First-principles data

rhombohedral YRh2PdGa4 (space group R-3m, No. 166) by DFT-r2SCAN -> cell volume V (hexagonal axes, 24 atoms) 396.9 Å³, volume per atom 16.54 Å³
tetragonal Nb6Zn2MgIn3 (space group I4mm, No. 107) by DFT-r2SCAN -> unit-cell volume (Z = 2) 434.1 Å³
tetragonal Ag2InGaTe4 (space group I-4, No. 82) by DFT-r2SCAN -> unit cell volume 517.4 Å³, number of atoms in the cell 16
Li47N11Te7 (space group Cm) by DFT-r2SCAN -> cell volume (Z = 2) 1664 Å³
orthorhombic Sr2(VO)3(SeO3)5 (space group Pnma, No. 62) by DFT-PBEsol -> unit cell volume 1592 Å³, number of atoms in the cell 112
trigonal AgAsTeO6 (space group P-31c, No. 163) by DFT-r2SCAN -> unit cell volume (18 atoms) 231.7 Å³
triclinic Pd2In (space group P-1, No. 2) by DFT-PBEsol -> unit-cell volume (6 atoms) 96.87 Å³
MnSnO3 (space group R3c) by r²SCAN+U -> cell volume V (hexagonal axes, 30 atoms) 354.6 Å³, volume per atom 11.82 Å³